Computed values

Within r²SCAN+U+rVV10, Tl2VI2Br4 (space group Immm, orthorhombic) is found to have a hole eff. mass (b direction) of 0.75 mₑ, a mh* along a of 0.96 mₑ and a hole effective mass along the c axis of 1.6 mₑ.
Within r²SCAN, Sc3CoGa11 (space group P4/mmm) is found to have a compression modulus of 92 GPa.
Ge substituting for Pb in α-PbO2 (space group Pbcn) (1 in 8) was studied in optB88-vdW (remark: doubtful: it includes the strain energy of another functional's geometry), where its ΔE_sub equals -1.75 eV.
Within HSE, Ba3SbP (space group P21/c, monoclinic) is found to have a computed E_gap of 1.30 eV.
Nb3Co2Cu (space group P-3m1) (+2% uniaxial strain along [11-20]) was studied in AM05, where its mean density of states in a window of roughly ±0.2 eV centred on EF equals 0.877 states/eV per atom, its strain energy per atom equals 3.466 meV/atom and its stress along the uniaxial loading direction (positive for tension) equals 4.011 GPa.
PtSnTe (space group P213, cubic) was studied in r²SCAN, where its volumetric mass density equals 10.46 g/cc, its formation energy ΔEcp relative to the most competing phases equals 14 meV/atom and its cohesive energy of the solid equals 4.29 eV per atom.
Ni3AgSi6 (space group R-3m, rhombohedral) was studied in r²SCAN, where its modulus of elasticity in shear equals 68.9 GPa, its elastic modulus equals 179 GPa, its Poisson's ratio equals 0.30, its volumetric mass density equals 5.44 g/cc, its modulus of hydrostatic compression equals 147 GPa and its universal elastic anisotropy index equals 0.71.
Within r²SCAN, beta-Nb2N(20-21) surface is found to have a WF of 3.39 eV.
ordered Ga0.5Al0.5As0.75Sb0.25 (space group Cmm2, orthorhombic) was studied in HSE, where its lowest optical-branch frequency at the BZ center (negative for an imaginary mode) equals 72.61 cm-1.
Within r²SCAN, ReAlGe (space group I4mm, tetragonal) is found to have an electronic part of the relative permittivity at the r²SCAN level of 18.95.
Within r²SCAN with HSE06 band edges, a silicon atom occupying a boron lattice site (SiB) in Cs3B6H12Se4Br (space group P63mc, hexagonal) (6c site (0.44, 0.56, 0.67)) is found to have a no-phonon line energy for hole trapping by the defect in charge state -1 of 3.01 eV, an E_rel (h⁺ capture at q = -1) of 1.32 eV, a mean phonon energy ħω for hole capture at q = -1 of 53 meV, a classical activation barrier to radiationless hole capture at a centre of charge -1 of 0.54 eV, a PL peak position for radiative hole capture by the -1 charge state of 1.69 eV and a photoluminescence linewidth at 300 K for recombination of a valence-band hole with the defect in charge state -1 of 0.71 eV.
Within r²SCAN+rVV10, Fm-3m YSb(100) on Fm-3m MgO(100) is found to have a smallest cross-interface atomic separation of 2.26 Å and a dipole potential step across the interface of 1.06 eV.
PbBi2O6 (space group P42/mnm, tetragonal) was studied in r²SCAN, where its lead 6s density of states at the Fermi energy per eV per lead atom equals 0.014, its lead 6p density of states at the Fermi energy per eV per lead atom equals 0.052, its bismuth 6s density of states at the Fermi energy per eV per bismuth atom equals 0.35, its bismuth 6p density of states at the Fermi energy per eV per bismuth atom equals 0.028 and its oxygen 2p density of states at the Fermi energy per eV per oxygen atom equals 0.29.
Rb2CeNp2S6 (space group C2/m, monoclinic) was studied in r²SCAN+rVV10, where its opposite-spin valence band edge below the VBM equals 1.72 eV and its fully spin-polarised energy range at the bottom of the conduction band equals 0.77 eV.
monoclinic double perovskite Sr2YNbO6 was studied in HSEsol, where its E_form equals -3.30 eV per atom.
LaAgTiO4 (space group P4/nmm) was studied in r²SCAN (remark: has imaginary modes), where its largest imaginary phonon frequency equals -14 cm-1 and its largest phonon frequency in the Brillouin zone equals 848 cm-1.
cubic MgAu(111) on a hexagonal MnTe(10-10) substrate was studied in r²SCAN+rVV10 (remark: this method failed a lab check: work of separation), where its work of separation per unit area equals 0.94 J/m^2.
Within r²SCAN, Y2In2Al (space group P4/mbm, tetragonal) is found to have a σ_abs/V for a small spherical nanoparticle in water at λ = 400–700 nm of 15 μm²/μm³ and a σ_abs/V for a small spherical nanoparticle in water at λ = 700–1350 nm of 5.6 μm²/μm³.
In2TeS4 (space group I4/m) (at 300 K) was studied in r²SCAN+rVV10, where its 3rd-order/2nd-order force ratio in percent for thermal displacements with classical statistics equals 18, its percentage share of four-phonon interactions in the scattering of heat-conducting phonons equals 10 and its 100 × κC/(κP + κC) equals 3.
Within r²SCAN+U, Ba2FeCrO5 (space group Ima2, orthorhombic) is found to have a magnetic moment per atom of 0.00 μB per atom.
Within revTPSS, Magnéli phase V4O7 is found to have a magnetic moment per atom of 0.55 μB per atom.
Within r²SCAN+rVV10, cubic LaAlO3(110) on a cubic TaC(100) substrate (remark: this method missed its lab check) is found to have a film's static dielectric constant along the surface normal of 29.6.
Electron carriers in LaAgO2 (space group R-3m, rhombohedral) was studied in r²SCAN + SOC, where its thermoelectric power at 900 K and a carrier density of 1e+18 cm⁻³ equals -710 μV/K, its thermoelectric power at 900 K and a carrier density of 1e+19 cm⁻³ equals -512 μV/K, its thermoelectric power at 900 K and a carrier density of 1e+20 cm⁻³ equals -322 μV/K and its thermoelectric power at 900 K and a carrier density of 1e+21 cm⁻³ equals -159 μV/K.
Within r²SCAN, PdPtSi (space group P-62m, hexagonal) is found to have an E_form of -0.73 eV per atom.